Calculated properties

- ReBe5 (F-43m): r²SCAN volume of the unit cell (Z = 4) 216.0 Å³
- CsNa2BeCl5 (I4/mcm): r2SCAN+rVV10 volume of the unit cell 867.2 Å³, number of atoms in the cell 36, volume per atom 24.09 Å³